Task: estimate the r²SCAN result for VAsO5 (space group C2).
Answer: cell volume V (28 atoms) 538.4 Å³

Task: estimate the HSE06 result for Cu2CdGeTe3S (space group Cm).
Answer: unit cell volume 423.4 Å³, number of atoms in the cell 16 and volume per atom 26.46 Å³

Task: estimate the PBEsol result for In$_4$GaSb$_5$ (space group No. 44).
Answer: unit cell volume (20 atoms) 667.7 Å³

Task: estimate the r²SCAN+rVV10 result for BaC$_2$O$_4$·H$_2$O (space group No. 12).
Answer: cell volume V 456.4 Å³ and number of formula units Z 4

Q: What does vdW-DF-cx give for PdAuIn$_2$ (space group No. 123)?
A: The unit cell volume is 75.70 Å³ and the number of formula units Z is 1.

Task: estimate the PBEsol result for hexagonal yttrium disilicide.
Answer: conventional cell volume 55.74 Å³ and number of atoms in the cell 3

Task: estimate the HSE06 result for Mo6SnGa (space group P4/mmm).
Answer: cell volume 126.0 Å³, number of formula units Z 1 and volume per atom 15.76 Å³

Q: What does rMS-RPBEl give for Sr$_2$HfAlO$_6$ (space group No. 225)?
A: The volume of the conventional unit cell is 506.6 Å³ and the number of formula units Z is 4.

Q: What does HSE06 give for dicalcium cuprate (space group No. 71)?
A: The cell volume is 149.6 Å³, the number of formula units Z is 2 and the volume per atom is 12.47 Å³.

Task: estimate the PET-MAD-S 1.6 (machine-learned potential) result for CZGeS (space group No. 40).
Answer: unit cell volume (32 atoms) 594.1 Å³

Task: estimate the r²SCAN result for ScBiGa$_2$O$_6$ (space group No. 147).
Answer: volume of the unit cell 362.2 Å³ and number of atoms in the cell 30

Task: estimate the LAK result for SrGe$_2$Bi (space group No. 123).
Answer: unit-cell volume (Z = 1) 108.7 Å³

Q: What does optB88-vdW give for AsBi$_3$P$_2$ (space group No. 8)?
A: The unit cell volume (12 atoms) is 346.1 Å³.

Q: What does r²SCAN+U give for monoclinic Nd$_4$Ni$_3$O$_{10}$ (space group No. 14)?
A: The volume of the unit cell is 405.3 Å³ and the number of atoms in the cell is 34.

Task: estimate the r²SCAN result for Ta2WMo3C3N3 (space group P31m).
Answer: volume of the unit cell 124.3 Å³ and number of formula units Z 1

Q: What does PET-OMat-S (machine-learned potential) give for CGe$_5$Si$_2$ (space group No. 156)?
A: The volume of the unit cell (Z = 1) is 159.8 Å³ and the volume per atom is 19.97 Å³.

Task: estimate the PBEsol result for MgCdHg$_2$Se$_4$ (space group No. 156).
Answer: volume of the conventional unit cell 449.5 Å³, number of formula units Z 2 and volume per atom 28.09 Å³

Q: What does r²SCAN give for RaGd$_2$O$_4$ (space group No. 62)?
A: The unit cell volume is 467.0 Å³ and the number of atoms in the cell is 28.

Q: What does r²SCAN give for La$_6$IrPd$_3$ (space group No. 14)?
A: The unit cell volume is 606.6 Å³, the number of formula units Z is 2 and the volume per atom is 30.33 Å³.

Task: estimate the LAK result for rhombohedral lanthanum aluminium oxide (space group No. 167).
Answer: volume of the unit cell (hexagonal axes, Z = 6) 334.3 Å³

Task: estimate the rVV10 result for Nb$_4$GeSe$_8$ (space group No. 12).
Answer: conventional cell volume (26 atoms) 586.0 Å³

Q: What does r²SCAN+rVV10 give for GdSBr (space group No. 14)?
A: The conventional cell volume is 314.9 Å³, the number of formula units Z is 4 and the volume per atom is 26.24 Å³.

Task: estimate the Stillinger-Weber (force field) result for Hg3Zn3S5Se (space group P3m1).
Answer: volume of the unit cell 273.4 Å³ and number of atoms in the cell 12

Q: What does PBEsol give for Fe4CoGa5 (space group P4/mmm)?
A: The unit cell volume (Z = 1) is 117.8 Å³ and the volume per atom is 11.78 Å³.

Q: What does r²SCAN give for Lu$_5$YO$_9$ (space group No. 157)?
A: The unit cell volume (Z = 1) is 192.3 Å³ and the volume per atom is 12.82 Å³.

Q: What does r²SCAN give for Na$_2$Au$_2$Si (space group No. 15)?
A: The conventional cell volume (Z = 4) is 427.4 Å³.

Task: estimate the MACE-MPA-0 (machine-learned potential) result for InGaTe$_2$ (space group No. 140).
Answer: volume of the conventional unit cell 502.6 Å³ and number of atoms in the cell 16

Task: estimate the r²SCAN result for Zr$_4$SiGe (space group No. 74).
Answer: unit-cell volume 477.7 Å³ and number of formula units Z 4

Q: What does r²SCAN+D3(BJ) give for Sb2SSeTe (space group Pm)?
A: The unit cell volume (10 atoms) is 281.6 Å³ and the volume per atom is 28.16 Å³.

Q: What does r²SCAN+U give for Li4Mg2Mn2Sc3AlO12 (space group P2)?
A: The volume of the conventional unit cell (24 atoms) is 232.8 Å³.

Task: estimate the r²SCAN result for Nb$_2$CoNiSn$_2$ (space group No. 115).
Answer: conventional cell volume 105.4 Å³ and number of atoms in the cell 6

Q: What does PBEsol give for Sr$_2$Zn$_2$In$_2$CdGa$_3$ (space group No. 5)?
A: The unit-cell volume (20 atoms) is 450.9 Å³.